According to r²SCAN, KRhF6 (space group R-3) has a convex hull distance ΔE_hull of 0.0 meV/atom, an E_coh per atom of 3.51 eV/atom and a calculated density of 3.71 g/cm³. According to r²SCAN, barium indium oxide (BaIn2O4) (space group P21/m, No. 11) has a convex hull distance ΔE_hull of 0.0 meV/atom, an E_coh per atom of 4.77 eV/atom and a calculated density of 6.50 g/cm³.